First-principles data

CoRhPt in I4mm | r²SCAN | mean ε2 over 800–2500 nm (interband only, no Drude term) 64
MgHgBeS3 in Imm2 | r²SCAN | lowest q = 0 optical phonon frequency ν_opt (minus sign if imaginary) 34.81 1/cm
CsHf3ZrN5 in Pm, (001)-oriented surface | r2SCAN+rVV10 (remark: perhaps lowered by a distortion) | surface energy γ 0.17 J/m^2
La2Sn5 on SiGe(110) | r²SCAN | areal energy density of the interface 0.38 J/m^2
amorphous Ta87Si13 oxide | r2SCAN+rVV10 (remark: a learned potential made the glass) | dens. 6.839 g cm⁻³ | elastic modulus 91.308 GPa | avg. CN of cations 5.391 | average distance between bonded atoms 1.922 Å | formation energy relative to the pure elements -3.005 eV/atom
Mn4NiAuN2 in P-6m2 | r²SCAN | avg. Bader charge (Mn) 1.08 e | avg. Bader charge (Ni) -0.52 e | avg. Bader charge (Au) -0.67 e | avg. Bader charge (N) -1.56 e
CaPtZn3 in Cmcm | r²SCAN | DOS at the Fermi level (SOC included) 0.35 per eV per atom | E_coh with spin-orbit coupling 2.84 eV/atom
Ni5AlSi2 in Pbam | r²SCAN | Bader volume averaged over Ni sites 11.7 Å³ | Bader volume averaged over Al sites 4.5 Å³ | Bader volume averaged over Si sites 11.8 Å³
Mg2RhPd in P4/mmm | r²SCAN | zz component of the Mg electric-field-gradient tensor in its principal axis system 0.52 ×10²¹ V/m² | (V_xx − V_yy)/V_zz at the Mg site 0.70 | Mg quadrupolar coupling constant C_Q (absolute value) 2.52 MHz | highest zero-field quadrupole resonance frequency of the Mg nuclei 0.700 MHz | zz component of the Rh electric-field-gradient tensor in its principal axis system -1.72 ×10²¹ V/m² | (V_xx − V_yy)/V_zz at the Rh site 0.00
rock-salt CsH in Fm-3m, holes | HSE06+SOC | maximum power factor per unit relaxation time (PF/τ) at 300 K 14 ×10¹⁰ W/(m K² s) | maximum power factor per unit relaxation time (PF/τ) at 600 K 37 ×10¹⁰ W/(m K² s) | maximum power factor per unit relaxation time (PF/τ) at 900 K 64 ×10¹⁰ W/(m K² s)
Ag8GaAl2 in C2/m, (112)-oriented surface | r²SCAN | workfunction 4.59 eV
KLi2AcSb2 in P-3m1 | r2SCAN+rVV10 | mean atomic volume 29.9 Å^3/atom
BaMg2Ag in Cmcm | r²SCAN | plasma frequency 3.56 eV | square root of the mean-square Fermi velocity 4.85 ×10⁵ m/s | bulk resistivity × electron mean free path 21.1 ×10⁻¹⁶ Ω m² | plasma frequency along the direction where it is lowest 2.34 eV | ω_p,max 4.26 eV | ρ_0λ along the best axis 14.7 ×10⁻¹⁶ Ω m²
Ba2CaAl2Ge2 in Immm | r²SCAN | Bader volume averaged over Ba sites 31.5 Å³ | Bader volume averaged over Ca sites 16.7 Å³ | Bader volume averaged over Al sites 19.2 Å³ | Bader volume averaged over Ge sites 42.1 Å³
ScNbPd6 in P4/mmm, neutral Nb vacancy, 32-atom cell, from the pure elements | AM05 (remark: doubtful: it includes the strain energy of another functional's geometry) | formation energy E_f 2.42 eV
C12H7O3F in P-1, (-111) surface | r2SCAN+rVV10 | surface energy γ 0.17 J/m^2
LaInHgTe3 in Cmcm | PBEsol | unit-cell parameter a 4.475 Å | lattice constant b 14.85 Å | unit cell dimension c 11.61 Å | crystallographic density D_x 7.205 g cm⁻³ | avg. NN distance r_NN 2.985 Å
Na4PdU3N8 in C2/m | r2SCAN shifted to the HSE06 gap | RI (λ = 589 nm, ⊥ ab plane) 2.32 | refractive index n along [010] at λ = 589 nm 3.45 | index of refraction for a-polarized light (589 nm) 3.66
YMgGa6 in P4/mmm | r²SCAN | reflectance (λ = 450 nm) 79 % | reflectance (λ = 550 nm) 79 % | reflectance (λ = 633 nm) 80 % | reflectance (λ = 650 nm) 80 %
EuAgSeF in P4/nmm, +3% strain applied along the [110] axis | r2SCAN+SOC | N(E) within ~0.2 eV of E_F 1.316 states/eV per atom | maximum local spin moment 6.517 Bohr magnetons | maximum on-site orbital magnetic moment (absolute value) 0.172 Bohr magnetons
CaAs in P-62m, H_{i} center | r2SCAN+rVV10 with HSE06 band edges | acceptor ionization energy (0/-1) 0.05 eV | (0/-1) defect level below the bottom of the conduction band 0.34 eV
Po3Se2S4 in P1 | SCAN (remark: doubtful: it includes the strain energy of another functional's geometry) | E_f 0.05 eV/atom
TlTaS3 in Pnma | r2SCAN shifted to the HSE06 gap | index of refraction for a-polarized light (589 nm) 3.16 | refractive index n along [010] at λ = 589 nm 3.11 | refractive index n_c at 589 nm 3.27
CdHgZn2S4 in I-42m, constrained to the MgHgZn2S4 lattice | DSH | computed minimum vertical band gap 2.422 eV
SrCu2(SeO3)2Cl2 in P21, (100) surface, ending in O over SrSeCl, from the bulk band edges | HSE06 | valence band maximum below the vacuum level 8.11 eV
BaTeS3 in Pnma, Sr_{Ba} center, 1 out of 8 | r²SCAN | unit-cell parameter a 7.550 Å | lattice constant b 6.964 Å | unit cell dimension c 10.97 Å | ⟨d_NN⟩ (dopant site, 9-fold coordination) 3.361 Å | relative change in mean atomic volume -0.841 %
MoIr2 in Immm | r²SCAN | mean atomic volume 14.6 Å^3/atom
AgCuCr4Se8 in F-43m, 600 K | r²SCAN | cutoff frequency for 50% of the phonon heat transport 34 1/cm | cutoff frequency for 90% of the phonon heat transport 105 1/cm
anti-ReO3-type Na3N | r2SCAN+rVV10 | CIELAB lightness 51 | CIELAB a* (+ red, − green) 11 | CIELAB b* -29 | chroma C* 31
YB12 in Fm-3m | r²SCAN | dν/dP of the highest-wavenumber mode 5.8 cm-1/GPa | γ_i of the highest-frequency mode 1.21 | minimum mode Grüneisen parameter for frequencies at or above 50 cm-1 -0.62 | B 223 GPa
MoMn2Al5 in I4/mmm, -3% strain applied along the [100] axis | HSE06 | N(E) within ~0.2 eV of E_F 0.293 states/eV per atom | spin polarization P close to the Fermi level -23.04 % | maximum local spin moment 3.647 Bohr magnetons
InGaPSb in P2221 | r²SCAN | crystallographic density D_x 5.153 g cm⁻³ | avg. NN distance r_NN 2.530 Å | unit-cell parameter a 6.017 Å | lattice constant b 6.038 Å | unit cell dimension c 5.983 Å | ⟨d_NN⟩ (Ga site, 4-fold coordination) 2.540 Å